r2SCAN+rVV10 run on Pb2IrBr8 in P-1, No. 2 finished: cell volume (Z = 1) = 356.5 Å³
MACE-MPA-0 (machine-learned potential) run on Ni3Al (trinickel aluminide) in P-6m2, No. 187 finished: cell volume = 46.69 Å³, number of atoms in the cell = 4, volume per atom = 11.67 Å³
PBE+D3(BJ) run on ZrPtS2Se2 in P2/m finished: cell volume = 127.6 Å³, number of formula units Z = 1
r2SCAN run on Cu5AgNi2 in I4/mmm, No. 139 finished: cell volume (16 atoms) = 190.1 Å³
r2SCAN+rVV10 run on CsCaBr3 (cesium calcium bromide) in Pnma, No. 62 finished: cell volume (20 atoms) = 700.8 Å³, volume per atom = 35.04 Å³
r2SCAN run on Ti3VN2 in Cmcm, No. 63 finished: cell volume (Z = 4) = 283.0 Å³, volume per atom = 11.79 Å³
WC run on SrMgIn3 in I-4m2, No. 119 finished: cell volume (10 atoms) = 276.4 Å³, volume per atom = 27.64 Å³
PET-OMat-S+D3(BJ) (machine-learned potential) run on Mg2CdBr6 in C2/m, No. 12 finished: cell volume = 494.5 Å³, number of atoms in the cell = 18
revTPSS run on Ba4Ru3O10 in Cmce, No. 64 finished: cell volume = 998.2 Å³, number of formula units Z = 4
PBEsol run on Sr2Cu2Zn in Immm, No. 71 finished: cell volume (Z = 2) = 236.0 Å³
PET-OMat-S+D3(BJ) (machine-learned potential) run on SrThCl6 in R-3 finished: cell volume (hexagonal axes, Z = 3) = 750.1 Å³
r2SCAN run on GdCrTeO6 in P-31c finished: cell volume (18 atoms) = 225.5 Å³
PBEsol run on rock salt germanium monosulfide in Fm-3m, No. 225 finished: cell volume (Z = 4) = 152.0 Å³
Stillinger-Weber (force field) run on HgZnSe2 in P3m1, No. 156 finished: cell volume = 505.7 Å³, number of formula units Z = 5
r2SCAN+rVV10 run on EuGa2I6 in R3, No. 146 finished: cell volume (hexagonal axes, Z = 3) = 1103 Å³, volume per atom = 40.87 Å³
rev-vdW-DF2 run on SnBiSbSe4 in R3m finished: cell volume (hexagonal axes, Z = 3) = 588.3 Å³, volume per atom = 28.01 Å³
r2SCAN run on CoRh5Ir6 in Immm, No. 71 finished: cell volume (Z = 2) = 330.5 Å³
r2SCAN+rVV10 run on K2BF6 in Cm, No. 8 finished: cell volume = 251.9 Å³, number of atoms in the cell = 18
SevenNet-l3i5 (machine-learned potential) run on Sc2InGaSe6 in P-3m1, No. 164 finished: cell volume = 268.4 Å³, number of formula units Z = 1, volume per atom = 26.84 Å³
r2SCAN run on Fe4SiGe3 in R3 finished: cell volume (hexagonal axes, 24 atoms) = 296.0 Å³, volume per atom = 12.33 Å³
optB88-vdW run on KLaTi2O6 in Fm-3m, No. 225 finished: cell volume = 481.9 Å³, number of formula units Z = 4, volume per atom = 12.05 Å³
PBEsol run on AgP3O6 in P2/m finished: cell volume (Z = 1) = 142.5 Å³, volume per atom = 14.25 Å³
r2SCAN+D3 run on srebrodolskite (dicalcium ferrite) finished: cell volume = 439.9 Å³, number of atoms in the cell = 36, volume per atom = 12.22 Å³
r2SCAN+rVV10 run on Li2ReO3 in R-3c, No. 167 finished: cell volume (hexagonal axes) = 312.8 Å³, number of formula units Z = 6
PBE+D3(BJ) run on WMoS2Se2 in P-6m2, No. 187 finished: cell volume (6 atoms) = 111.2 Å³
PBE run on InAl in R-3m, No. 166 finished: cell volume (hexagonal axes) = 134.3 Å³, number of formula units Z = 3
PET-MAD-S 1.6 (machine-learned potential) run on MgZnO2 in Pmc2_1, No. 26 finished: cell volume (8 atoms) = 94.44 Å³
r2SCAN run on CaGeTe2 in P1, No. 1 finished: cell volume = 124.9 Å³, number of atoms in the cell = 4
r2SCAN+U run on FeReO5 in P4/n, No. 85 finished: cell volume (Z = 2) = 185.4 Å³, volume per atom = 13.24 Å³
HSE12s run on ZrIrCoAl in F-43m, No. 216 finished: cell volume = 244.7 Å³, number of atoms in the cell = 16, volume per atom = 15.29 Å³
r2SCAN run on RbCrF3 in C2/m, No. 12 finished: cell volume = 353.8 Å³, number of atoms in the cell = 20
PBEsol run on dhcp palladium in P6_3/mmc, No. 194 finished: cell volume = 58.39 Å³, number of atoms in the cell = 4